Simulation summary

Ca3Ni6As5 (Pmmn)
functional: r²SCAN
E_form: -0.72 eV per atom

CsRb2Br3 (Immm)
functional: r²SCAN+rVV10
E_form: -1.99 eV per atom

Mn2Si (Immm)
functional: r²SCAN
E_form: -0.22 eV per atom

NbZn2Ga (P4/mmm)
functional: r²SCAN+rVV10
E_form: -0.33 eV per atom

In4AlSb2As3 (R3m)
functional: SCAN
remark: doubtful: it includes the strain energy of another functional's geometry
E_form: -0.26 eV per atom

Sr2Cr2O7 (P-1)
functional: r²SCAN+U
E_form: -2.49 eV per atom

C2H6IBi (Pbca)
functional: PET-OMAD-S+D3(BJ) (machine-learned potential)
E_form: -0.16 eV per atom

SrCaMgSbAs (Cmc2_1)
functional: r²SCAN+rVV10
E_form: -1.13 eV per atom

Ti4Ta3 (P2_1/m)
functional: r²SCAN
E_form: 0.07 eV per atom

K4CePa3N8 (R-3m)
functional: r²SCAN
E_form: -1.24 eV per atom

CsTlSiTe3 (C2/m)
functional: r²SCAN+rVV10
E_form: -0.56 eV per atom

La2Rh2AsPO2 (P4mm)
functional: r²SCAN
E_form: -2.22 eV per atom

Li2CuPdF6 (P1)
functional: r²SCAN
E_form: -2.21 eV per atom

HfNbN (P4/mmm)
functional: GGA-PBEsol
E_form: -1.24 eV per atom

CoAlSi (P21/m)
functional: LDA
E_form: -0.48 eV per atom

YGaF6 (Fm-3m)
functional: r²SCAN
E_form: -3.65 eV per atom

Ba2ZnP2 (Cmc21)
functional: GGA-PBEsol
E_form: -0.91 eV per atom

Ni3Pt4Cu (Pmma)
functional: r²SCAN
E_form: -0.11 eV per atom

SrGaSn (P3m1)
functional: LDA
E_form: -0.58 eV per atom

W4CrFePtCu (P21/m)
functional: r²SCAN
E_form: 0.00 eV per atom

ScSe2 (C2/m)
functional: r²SCAN
E_form: -1.58 eV per atom

Bi5S7 (C2/m)
functional: r²SCAN
E_form: -0.35 eV per atom

K7Mg3Os2Nb2O12F9 (P4/nmm)
functional: r²SCAN+rVV10
E_form: -2.79 eV per atom

Au4Be3 (R3)
functional: r²SCAN
E_form: -0.07 eV per atom

Ba3Lu2O6 (I4/mmm)
functional: r²SCAN+rVV10
E_form: -3.34 eV per atom

La2ONBr (C2/m)
functional: r²SCAN
E_form: -2.58 eV per atom

Ba3La2MoO9 (P-3m1)
functional: r²SCAN
E_form: -3.01 eV per atom

KAcTe2 (P63/mmc)
functional: PET-MAD-S 1.6 (machine-learned potential)
E_form: -1.73 eV per atom

Ag3S2Br2 (C2/m)
functional: r²SCAN
E_form: -0.29 eV per atom

TiTa2C3 (Immm)
functional: r²SCAN
E_form: -0.85 eV per atom

BaIn2SnO6 (R3)
functional: BLYP
remark: doubtful: it includes the strain energy of another functional's geometry
E_form: -1.71 eV per atom

TiWMn (I4mm)
functional: optB86b-vdW
E_form: -0.19 eV per atom